Q: What does r2SCAN give for Sc₂RuAu (P4/mmm, No. 123)?
A: The σ_abs/V for a small spherical nanoparticle in water at λ = 400–700 nm is 17 μm²/μm³ and the σ_abs/V for a small spherical nanoparticle in water at λ = 700–1350 nm is 7.3 μm²/μm³.

Q: What does r2SCAN give for Rh₆IrCu (P4/mmm, No. 123)?
A: The σ_abs/V for a small spherical nanoparticle in water at λ = 400–700 nm is 7.0 μm²/μm³ and the σ_abs/V for a small spherical nanoparticle in water at λ = 700–1350 nm is 1.4 μm²/μm³.

Task: estimate the r2SCAN result for Y₂MgZn₄Al₃ (P4̄m2, No. 115).
Answer: σ_abs/V for a small spherical nanoparticle in water at λ = 400–700 nm 14 μm²/μm³ and σ_abs/V for a small spherical nanoparticle in water at λ = 700–1350 nm 5.9 μm²/μm³

Q: What does r2SCAN give for Sc₆Ni₅Sn (Cmmm, No. 65)?
A: The σ_abs/V for a small spherical nanoparticle in water at λ = 400–700 nm is 16 μm²/μm³ and the σ_abs/V for a small spherical nanoparticle in water at λ = 700–1350 nm is 12 μm²/μm³.

Q: What does r2SCAN give for Nb2RuB2 (Immm)?
A: The σ_abs/V for a small spherical nanoparticle in water at λ = 400–700 nm is 12 μm²/μm³ and the σ_abs/V for a small spherical nanoparticle in water at λ = 700–1350 nm is 4.6 μm²/μm³.

Q: What does r2SCAN give for Mg2Ir3Sn (P-3m1)?
A: The σ_abs/V for a small spherical nanoparticle in water at λ = 400–700 nm is 18 μm²/μm³ and the σ_abs/V for a small spherical nanoparticle in water at λ = 700–1350 nm is 7.5 μm²/μm³.

Q: What does r2SCAN give for Hf3Zn2Al (P4/mmm)?
A: The σ_abs/V for a small spherical nanoparticle in water at λ = 400–700 nm is 15 μm²/μm³ and the σ_abs/V for a small spherical nanoparticle in water at λ = 700–1350 nm is 5.3 μm²/μm³.

Task: estimate the r2SCAN result for Sc₂HfIr₃ (P4/mmm, No. 123).
Answer: σ_abs/V for a small spherical nanoparticle in water at λ = 400–700 nm 18 μm²/μm³ and σ_abs/V for a small spherical nanoparticle in water at λ = 700–1350 nm 4.1 μm²/μm³

Q: What does r2SCAN give for BaCu2Al (P63/mmc)?
A: The σ_abs/V for a small spherical nanoparticle in water at λ = 400–700 nm is 35 μm²/μm³ and the σ_abs/V for a small spherical nanoparticle in water at λ = 700–1350 nm is 5.6 μm²/μm³.

Q: What does r2SCAN give for Rh₂PdSi (P4/mmm, No. 123)?
A: The σ_abs/V for a small spherical nanoparticle in water at λ = 400–700 nm is 17 μm²/μm³ and the σ_abs/V for a small spherical nanoparticle in water at λ = 700–1350 nm is 4.1 μm²/μm³.

Q: What does r2SCAN give for WCoRu₂ (P4/mmm, No. 123)?
A: The σ_abs/V for a small spherical nanoparticle in water at λ = 400–700 nm is 6.7 μm²/μm³ and the σ_abs/V for a small spherical nanoparticle in water at λ = 700–1350 nm is 2.3 μm²/μm³.

Task: estimate the r2SCAN result for YAg2Ge2 (I4/mmm).
Answer: σ_abs/V for a small spherical nanoparticle in water at λ = 400–700 nm 17 μm²/μm³ and σ_abs/V for a small spherical nanoparticle in water at λ = 700–1350 nm 6.8 μm²/μm³

Q: What does r2SCAN give for Ta₃Rh (Pm3̄n, No. 223)?
A: The σ_abs/V for a small spherical nanoparticle in water at λ = 400–700 nm is 9.1 μm²/μm³ and the σ_abs/V for a small spherical nanoparticle in water at λ = 700–1350 nm is 3.0 μm²/μm³.

Task: estimate the r2SCAN result for Sc₂AgAl (P4/mmm, No. 123).
Answer: σ_abs/V for a small spherical nanoparticle in water at λ = 400–700 nm 21 μm²/μm³ and σ_abs/V for a small spherical nanoparticle in water at λ = 700–1350 nm 5.1 μm²/μm³

Q: What does r2SCAN+U give for Rb₃Cu₂F₆ (I4/mmm, No. 139)?
A: The σ_abs/V for a small spherical nanoparticle in water at λ = 400–700 nm is 1.4 μm²/μm³ and the σ_abs/V for a small spherical nanoparticle in water at λ = 700–1350 nm is 1.1 μm²/μm³.

Q: What does r2SCAN give for CaLa₄Ag₅ (P4/mmm, No. 123)?
A: The σ_abs/V for a small spherical nanoparticle in water at λ = 400–700 nm is 29 μm²/μm³ and the σ_abs/V for a small spherical nanoparticle in water at λ = 700–1350 nm is 7.6 μm²/μm³.

Task: estimate the r2SCAN result for Ti₄AlCO₂ (P6₃/mmc, No. 194).
Answer: σ_abs/V for a small spherical nanoparticle in water at λ = 400–700 nm 20 μm²/μm³ and σ_abs/V for a small spherical nanoparticle in water at λ = 700–1350 nm 6.1 μm²/μm³

Q: What does r2SCAN give for LuFe₂Si₂ (I4/mmm, No. 139)?
A: The σ_abs/V for a small spherical nanoparticle in water at λ = 400–700 nm is 18 μm²/μm³ and the σ_abs/V for a small spherical nanoparticle in water at λ = 700–1350 nm is 6.4 μm²/μm³.

Q: What does r2SCAN give for Mg₄RhPt (C2/m, No. 12)?
A: The σ_abs/V for a small spherical nanoparticle in water at λ = 400–700 nm is 21 μm²/μm³ and the σ_abs/V for a small spherical nanoparticle in water at λ = 700–1350 nm is 5.2 μm²/μm³.

Task: estimate the r2SCAN result for Ba₂Zn₃Ge (Fmmm, No. 69).
Answer: σ_abs/V for a small spherical nanoparticle in water at λ = 400–700 nm 24 μm²/μm³ and σ_abs/V for a small spherical nanoparticle in water at λ = 700–1350 nm 7.3 μm²/μm³

Q: What does r2SCAN give for Y₃Mg₈ (R3̄m, No. 166)?
A: The σ_abs/V for a small spherical nanoparticle in water at λ = 400–700 nm is 18 μm²/μm³ and the σ_abs/V for a small spherical nanoparticle in water at λ = 700–1350 nm is 5.4 μm²/μm³.

Task: estimate the r2SCAN result for cubic Laves phase GdRh₂.
Answer: σ_abs/V for a small spherical nanoparticle in water at λ = 400–700 nm 13 μm²/μm³ and σ_abs/V for a small spherical nanoparticle in water at λ = 700–1350 nm 3.0 μm²/μm³

Task: estimate the r2SCAN result for AgAuZn (Imm2, No. 44).
Answer: σ_abs/V for a small spherical nanoparticle in water at λ = 400–700 nm 25 μm²/μm³ and σ_abs/V for a small spherical nanoparticle in water at λ = 700–1350 nm 1.3 μm²/μm³

Q: What does r2SCAN give for Sc₆MgZn₅ (Immm, No. 71)?
A: The σ_abs/V for a small spherical nanoparticle in water at λ = 400–700 nm is 18 μm²/μm³ and the σ_abs/V for a small spherical nanoparticle in water at λ = 700–1350 nm is 6.2 μm²/μm³.